Computed values

When AlScYN3 in #156 (under biaxial strain of -1% in the (0001) plane) is calculated with GGA-PBEsol, the elastic stiffness constant C33 is 453.7 GPa, the elastic stiffness constant C44 is 128.9 GPa, the strain energy per atom is 3.442 meV/atom, the mean in-plane stress (negative in compression) is -4.743 GPa, the VRH Poisson's ratio is 0.248 and the longitudinal sound speed in the polycrystalline material is 8.773 km/s.